{"compound": "orthorhombic NiTaAs", "space_group": "Pnma, orthorhombic", "method": "r2SCAN", "states at the Fermi level [per eV per atom]": 0.12}
{"compound": "C4H4I2", "space_group": "P-1", "method": "rVV10", "formation energy [eV/atom]": 0.00}
{"compound": "YBiNi2O6", "space_group": "R3", "system": "at 300 K", "method": "r²SCAN+U", "median free path (heat carriers) [nm]": 74, "median speed (heat carriers) [km/s]": 2.9, "median lifetime (heat carriers) [ps]": 21}
{"compound": "Tl2MnBr3Cl", "space_group": "Immm", "method": "r²SCAN+U+rVV10", "electrons per atom (filled shells, Tl 6s)": 2.0, "band centre from the valence band top (filled shells, Tl 6s) [eV]": -3.46, "electrons per atom (filled shells, Tl 6p)": 0.8, "electrons per atom (filled shells, Mn 3d)": 5.2, "band centre from the valence band top (filled shells, Mn 3d) [eV]": -2.97, "electrons per atom (filled shells, Br 4p)": 5.5}
{"compound": "rutile (titanium dioxide)", "system": "Ti vacancy defect (Vac_Ti)", "method": "HSE06", "remark": "sensitive to the host's soft mode; the host may rearrange around v_Ti(0)", "metastable transition level above valence band (0/-1) [eV]": 1.39, "metastable transition level below conduction band (0/-1) [eV]": 1.99}
{"compound": "orthorhombic gallium tantalate", "space_group": "Cmmm, orthorhombic", "system": "hole transport", "method": "HSE06 + SOC", "highest power factor over relaxation time (300 K) [×10¹⁰ W/(m K² s)]": 5.3, "highest power factor over relaxation time (600 K) [×10¹⁰ W/(m K² s)]": 16, "highest power factor over relaxation time (900 K) [×10¹⁰ W/(m K² s)]": 36}
{"compound": "tetragonal ordered SrBr₁.₅Cl₀.₅", "space_group": "P4̄m2, tetragonal", "method": "r2SCAN", "density [g/cm³]": 3.829, "mean distance to the nearest neighbour [Å]": 3.157, "lattice constant a [Å]": 5.169, "lattice constant c [Å]": 7.311, "mean distance from Cl to its 4 nearest neighbours [Å]": 3.139, "mean distance from Br to its 4 nearest neighbours [Å]": 3.174}
{"compound": "tetragonal TiZr₂Sb", "space_group": "P4/mmm, tetragonal", "method": "HSE06", "remark": "doubtful: it includes the strain energy of another functional's geometry", "formation energy [eV/atom]": -0.43}
{"compound": "orthorhombic ZnCu₅Pd₆", "space_group": "Cmmm, orthorhombic", "method": "r2SCAN", "interband ε2 (3 eV)": 9.6, "interband ε2 (5 eV)": 5.5}
{"compound": "Te(101̄0)/RuSe₂(100) interface", "method": "r²SCAN+rVV10 with HSE06 band edges", "valence offset (film less substrate) [eV]": 1.03, "conduction offset (film less substrate) [eV]": 0.213}
{"compound": "trigonal Rb₃NaTe₂O₆", "space_group": "P3̄m1, trigonal", "method": "r2SCAN", "energy above hull [meV/atom]": 18, "cohesive energy [eV/atom]": 3.67, "density [g/cm³]": 4.19, "formation energy with spin-orbit coupling [eV/atom]": -1.589}
{"compound": "triclinic C₁₃H₈AgF₃N₂O₃S₂", "space_group": "P1̄, triclinic", "method": "r²SCAN+rVV10", "electron mass (at 19° from the normal to the ac plane) [m_e]": 14, "electron mass (at 17° from c) [m_e]": 37}
{"compound": "monoclinic La₂N₂Se", "space_group": "C2/c, monoclinic", "method": "r²SCAN + SOC", "remark": "The undoped crystal's own electrons and holes change the coefficient by 10 μV/K or more up to 10¹⁹ per cm³ at 900 K, and the second set's often at heavier doping and lower temperature too. Those values hang on the gap, and on giving electrons and holes the same relaxation time. r2SCAN usually makes a gap too narrow. HSE06 gives these bands a gap of 1.28 eV", "undoped carriers of each sign (600 K) [per cm³]": 3.4e+16, "undoped carriers of each sign (900 K) [per cm³]": 1.3e+18}
{"compound": "LiAlCr4S8", "space_group": "F-43m", "method": "r2SCAN", "field gradient's asymmetry (Cr)": 0.34, "quadrupole coupling size (Cr) [MHz]": 2.05, "highest NQR line (Cr) [MHz]": 1.04}
{"compound": "orthorhombic Zn₂Ag₂Ba₃", "space_group": "Immm, orthorhombic", "method": "r2SCAN", "remark": "metallic, and in good metals electrons carry most of the heat", "bulk over shear modulus": 3.59, "longitudinal sound speed [km/s]": 2.37, "transverse sound speed [km/s]": 1.07, "mean sound speed [km/s]": 1.21, "Debye temperature [K]": 112, "minimum lattice thermal conductivity [W/(m K)]": 0.24}
{"compound": "tetragonal W₂ZnCuSr₄O₁₂", "space_group": "P4/m, tetragonal", "method": "r2SCAN", "electron mass (in the ab plane) [m_e]": 0.58}